First-principles data

Q: What does PBEsol give for NaVTeO6 (P3)?
A: The crystallographic density Dx is 4.26 g/cm3.

Task: estimate the r²SCAN+rVV10 result for RbF3 (Ibam).
Answer: total magnetic moment per atom 0.00 μB/atom

Task: estimate the r²SCAN+U result for Cs3FeO4 (Pnma).
Answer: crystallographic density Dx 4.83 g/cm3 and formation energy with respect to competing phases -8 meV atom⁻¹

Task: estimate the PBEsol result for AgBi2S3Br (P21/m) (-1.2% uniaxial strain along [100]).
Answer: V/N 23.2 A^3/atom